Simulation summary

When germanium diselenide (I41/amd) is calculated with PBEsol, the cell volume is 251.2 Å³ and the number of atoms in the cell is 12.
When EuAgTiO4 (Pbcm) is calculated with r2SCAN, the unit-cell volume (28 atoms) is 359.5 Å³.
We ran r2SCAN+rVV10 on Ba2GeTe2S2 (P21/m) and found that its unit-cell volume is 445.6 Å³ and its number of formula units Z is 2.
We ran MACE-MPA-0 (machine-learned potential) on SrCuMnSe3 (Cmcm) and found that its cell volume V is 529.4 Å³ and its number of formula units Z is 4.
We ran HSE06 on RbAuS (Cmcm) and found that its unit cell volume is 379.3 Å³ and its number of atoms in the cell is 12.
When K4(SeS)(CO3) (P3m1) is calculated with r2SCAN, the unit cell volume is 233.9 Å³, the number of formula units Z is 1 and the volume per atom is 23.39 Å³.
We ran r2SCAN on SrAg2SnSi (I4mm) and found that its cell volume is 228.0 Å³, its number of formula units Z is 2 and its volume per atom is 22.80 Å³.
We ran PBEsol on Ru5Ni2Si4 (P3m1) and found that its conventional cell volume (11 atoms) is 142.0 Å³.
When SnGe (P63mc) is calculated with PET-OMat-S (machine-learned potential), the unit cell volume is 120.2 Å³ and the number of atoms in the cell is 4.
When CsMo2Br7 (Fmm2) is calculated with rev-vdW-DF2, the cell volume (40 atoms) is 1160 Å³ and the volume per atom is 29.01 Å³.
When Ir2PdMg3 (Cmmm) is calculated with HSE06, the cell volume is 179.2 Å³ and the number of formula units Z is 2.
When Zn2HgGe3As6 (C2) is calculated with r2SCAN, the unit-cell volume (24 atoms) is 563.6 Å³ and the volume per atom is 23.48 Å³.